Simulation summary

Q: What does r²SCAN+rVV10 give for Y6BiSb3Se2 in #12?
A: The intensity reflection coefficient at 450 nm is 35 %, the intensity reflection coefficient at 550 nm is 35 %, the intensity reflection coefficient at 633 nm is 31 % and the intensity reflection coefficient at 650 nm is 31 %.

Q: What does DFT-r2SCAN give for CaMg3Cu in #65?
A: The intensity reflection coefficient at 450 nm is 76 %, the intensity reflection coefficient at 550 nm is 79 %, the intensity reflection coefficient at 633 nm is 81 % and the intensity reflection coefficient at 650 nm is 81 %.

Q: What does DFT-r2SCAN give for Fe2RhPt3 in #65?
A: The intensity reflection coefficient at 450 nm is 65 %, the intensity reflection coefficient at 550 nm is 65 %, the intensity reflection coefficient at 633 nm is 65 % and the intensity reflection coefficient at 650 nm is 65 %.

Q: What does DFT-r2SCAN give for SrMgPt4 in #216?
A: The intensity reflection coefficient at 450 nm is 55 %, the intensity reflection coefficient at 550 nm is 55 %, the intensity reflection coefficient at 633 nm is 60 % and the intensity reflection coefficient at 650 nm is 61 %.

Q: What does DFT-r2SCAN give for CaRh2GeSi in #107?
A: The intensity reflection coefficient at 450 nm is 41 %, the intensity reflection coefficient at 550 nm is 50 %, the intensity reflection coefficient at 633 nm is 50 % and the intensity reflection coefficient at 650 nm is 51 %.

Q: What does DFT-r2SCAN give for Zr4AuGe in #124?
A: The intensity reflection coefficient at 450 nm is 46 %, the intensity reflection coefficient at 550 nm is 56 %, the intensity reflection coefficient at 633 nm is 58 % and the intensity reflection coefficient at 650 nm is 57 %.

Q: What does DFT-r2SCAN give for LaYS2 in R-3m?
A: The intensity reflection coefficient at 450 nm is 30 %, the intensity reflection coefficient at 550 nm is 45 %, the intensity reflection coefficient at 633 nm is 69 % and the intensity reflection coefficient at 650 nm is 73 %.

Task: estimate the DFT-r2SCAN result for TaNb6Sb in #38.
Answer: intensity reflection coefficient at 450 nm 51 %, intensity reflection coefficient at 550 nm 54 %, intensity reflection coefficient at 633 nm 61 % and intensity reflection coefficient at 650 nm 61 %

Q: What does DFT-r2SCAN give for Nb2PtS5 in #12?
A: The intensity reflection coefficient at 450 nm is 38 %, the intensity reflection coefficient at 550 nm is 34 %, the intensity reflection coefficient at 633 nm is 32 % and the intensity reflection coefficient at 650 nm is 31 %.

Q: What does DFT-r2SCAN give for LaRh2PdB in #123?
A: The intensity reflection coefficient at 450 nm is 51 %, the intensity reflection coefficient at 550 nm is 57 %, the intensity reflection coefficient at 633 nm is 54 % and the intensity reflection coefficient at 650 nm is 53 %.

Q: What does DFT-r2SCAN give for Cr3Mn in P4/mmm?
A: The intensity reflection coefficient at 450 nm is 45 %, the intensity reflection coefficient at 550 nm is 42 %, the intensity reflection coefficient at 633 nm is 44 % and the intensity reflection coefficient at 650 nm is 45 %.

Q: What does DFT-r2SCAN give for ScMnZn4 in #216?
A: The intensity reflection coefficient at 450 nm is 51 %, the intensity reflection coefficient at 550 nm is 55 %, the intensity reflection coefficient at 633 nm is 63 % and the intensity reflection coefficient at 650 nm is 64 %.

Task: estimate the DFT-r2SCAN result for Sr3Cu2In9 in Immm.
Answer: intensity reflection coefficient at 450 nm 65 %, intensity reflection coefficient at 550 nm 62 %, intensity reflection coefficient at 633 nm 61 % and intensity reflection coefficient at 650 nm 61 %

Task: estimate the DFT-r2SCAN result for La2Ni3GaSi4 in P-4m2.
Answer: intensity reflection coefficient at 450 nm 47 %, intensity reflection coefficient at 550 nm 46 %, intensity reflection coefficient at 633 nm 48 % and intensity reflection coefficient at 650 nm 49 %

Task: estimate the DFT-r2SCAN result for Sc2Pt2GeSi3 in #8.
Answer: intensity reflection coefficient at 450 nm 53 %, intensity reflection coefficient at 550 nm 53 %, intensity reflection coefficient at 633 nm 53 % and intensity reflection coefficient at 650 nm 53 %

Task: estimate the DFT-r2SCAN result for HfPd5In4 in P4/mmm.
Answer: intensity reflection coefficient at 450 nm 39 %, intensity reflection coefficient at 550 nm 54 %, intensity reflection coefficient at 633 nm 63 % and intensity reflection coefficient at 650 nm 64 %

Q: What does DFT-r2SCAN give for Mg4In5Sn in #123?
A: The intensity reflection coefficient at 450 nm is 85 %, the intensity reflection coefficient at 550 nm is 88 %, the intensity reflection coefficient at 633 nm is 89 % and the intensity reflection coefficient at 650 nm is 89 %.

Task: estimate the r²SCAN+U result for rutile MoO2 in P42/mnm.
Answer: intensity reflection coefficient at 450 nm 9 %, intensity reflection coefficient at 550 nm 12 %, intensity reflection coefficient at 633 nm 24 % and intensity reflection coefficient at 650 nm 28 %

Q: What does r²SCAN+rVV10 give for Ba2LaS3 in C2/m?
A: The intensity reflection coefficient at 450 nm is 11 %, the intensity reflection coefficient at 550 nm is 6 %, the intensity reflection coefficient at 633 nm is 5 % and the intensity reflection coefficient at 650 nm is 5 %.

Q: What does r²SCAN+rVV10 give for Cu2InSnSe4 in #121?
A: The intensity reflection coefficient at 450 nm is 26 %, the intensity reflection coefficient at 550 nm is 29 %, the intensity reflection coefficient at 633 nm is 25 % and the intensity reflection coefficient at 650 nm is 23 %.

Q: What does DFT-r2SCAN give for Sr2Zn4GaSn3 in #115?
A: The intensity reflection coefficient at 450 nm is 57 %, the intensity reflection coefficient at 550 nm is 55 %, the intensity reflection coefficient at 633 nm is 50 % and the intensity reflection coefficient at 650 nm is 49 %.

Q: What does DFT-r2SCAN give for DyZn5Al3 in #139?
A: The intensity reflection coefficient at 450 nm is 69 %, the intensity reflection coefficient at 550 nm is 66 %, the intensity reflection coefficient at 633 nm is 69 % and the intensity reflection coefficient at 650 nm is 69 %.

Task: estimate the DFT-r2SCAN result for Zr5GaSb2 in I4/mcm.
Answer: intensity reflection coefficient at 450 nm 41 %, intensity reflection coefficient at 550 nm 44 %, intensity reflection coefficient at 633 nm 48 % and intensity reflection coefficient at 650 nm 50 %

Q: What does r²SCAN+rVV10 give for AuIn2Te4 in #156?
A: The intensity reflection coefficient at 450 nm is 35 %, the intensity reflection coefficient at 550 nm is 34 %, the intensity reflection coefficient at 633 nm is 32 % and the intensity reflection coefficient at 650 nm is 31 %.

Q: What does DFT-r2SCAN give for Th5Sc3 in #123?
A: The intensity reflection coefficient at 450 nm is 76 %, the intensity reflection coefficient at 550 nm is 73 %, the intensity reflection coefficient at 633 nm is 72 % and the intensity reflection coefficient at 650 nm is 72 %.

Task: estimate the r²SCAN+rVV10 result for DyPo in #225.
Answer: intensity reflection coefficient at 450 nm 21 %, intensity reflection coefficient at 550 nm 19 %, intensity reflection coefficient at 633 nm 38 % and intensity reflection coefficient at 650 nm 41 %

Q: What does DFT-r2SCAN give for YPt2Zn in #166?
A: The intensity reflection coefficient at 450 nm is 50 %, the intensity reflection coefficient at 550 nm is 55 %, the intensity reflection coefficient at 633 nm is 59 % and the intensity reflection coefficient at 650 nm is 60 %.

Task: estimate the DFT-r2SCAN result for Ca8AlSn2 in Immm.
Answer: intensity reflection coefficient at 450 nm 51 %, intensity reflection coefficient at 550 nm 51 %, intensity reflection coefficient at 633 nm 52 % and intensity reflection coefficient at 650 nm 51 %

Task: estimate the DFT-r2SCAN result for AuIn2Ga2 in #127.
Answer: intensity reflection coefficient at 450 nm 82 %, intensity reflection coefficient at 550 nm 82 %, intensity reflection coefficient at 633 nm 81 % and intensity reflection coefficient at 650 nm 81 %

Q: What does DFT-r2SCAN give for dhcp Pr in #194?
A: The intensity reflection coefficient at 450 nm is 66 %, the intensity reflection coefficient at 550 nm is 65 %, the intensity reflection coefficient at 633 nm is 64 % and the intensity reflection coefficient at 650 nm is 64 %.

Task: estimate the DFT-r2SCAN result for Mg2PdZn5 in I4/mmm.
Answer: intensity reflection coefficient at 450 nm 76 %, intensity reflection coefficient at 550 nm 80 %, intensity reflection coefficient at 633 nm 81 % and intensity reflection coefficient at 650 nm 81 %

Task: estimate the DFT-r2SCAN result for SrMgAg2Ge in #44.
Answer: intensity reflection coefficient at 450 nm 57 %, intensity reflection coefficient at 550 nm 52 %, intensity reflection coefficient at 633 nm 51 % and intensity reflection coefficient at 650 nm 52 %